the V-Ni compound V4Ni [Fmmm] was studied in r2SCAN, where its volume of the conventional unit cell equals 253.3 Å³ and its number of formula units Z equals 4.
Within PBE, the gold uranium telluride AuUTe2 [P3m1] is found to have a volume of the conventional unit cell of 128.2 Å³ and a number of atoms in the cell of 4.
Within r2SCAN+U, PbCu7W8O32 [C2] is found to have a volume of the conventional unit cell of 1092 Å³ and a number of formula units Z of 2.
the Ta-Ru compound TaRu5 [P-62m] was studied in HSE06, where its volume of the conventional unit cell equals 83.79 Å³ and its number of atoms in the cell equals 6.
Within r2SCAN0, CaTeF6 [Fm-3m] is found to have a volume of the conventional unit cell of 640.6 Å³, a number of formula units Z of 4 and a volume per atom of 20.02 Å³.
Ta2Mo3 [R-3m] was studied in MS1, where its volume of the conventional unit cell (hexagonal axes, 15 atoms) equals 244.5 Å³ and its volume per atom equals 16.30 Å³.
Within PET-MAD-S 1.6 (machine-learned potential), HfMoN2 [P-6m2] is found to have a volume of the conventional unit cell (4 atoms) of 42.41 Å³.
Within r2SCAN+rVV10, MnSbSe4 [P2/m] is found to have a volume of the conventional unit cell of 142.2 Å³ and a number of atoms in the cell of 6.
Within PET-MAD-S 1.6 (machine-learned potential), Y4AsN2Se [P2/m] is found to have a volume of the conventional unit cell (8 atoms) of 151.4 Å³.
Within r2SCANh, lutetium oxyhydroxide [Pnma] is found to have a volume of the conventional unit cell (Z = 4) of 165.0 Å³ and a volume per atom of 10.31 Å³.
Within r2SCAN+rVV10, the palladium platinum rhodium telluride PdPtRh2Te4 [P-3m1] is found to have a volume of the conventional unit cell (Z = 1) of 165.7 Å³.
the zirconium gallium phosphide ZrGaP [P4/nmm] was studied in r2SCAN+rVV10, where its volume of the conventional unit cell equals 105.4 Å³, its number of atoms in the cell equals 6 and its volume per atom equals 17.57 Å³.